First-principles data

DFT-PBE gives Ni2AuSn (Fm-3m) a unit cell volume (Z = 4) of 238.9 Å³.

optB86b-vdW predicts that Ba$_2$Pd (P$\bar{3}$m1, no. 164) has a unit cell volume of 130.9 Å³, a number of formula units Z of 1 and a volume per atom of 43.63 Å³.